Calculated properties

With DFT (r2SCAN), we obtain for ZnCuNiCa (R3m) (remark: metallic, and in good metals electrons carry most of the heat) a B/G ratio of 2.22, a P-wave velocity VP of 4.49 km s⁻¹, a transverse wave speed cT of 2.38 km s⁻¹, an average sound velocity of 2.66 km s⁻¹, a T_Debye of 301 K and a glass limit of κ_lat of 0.74 W/(m·K).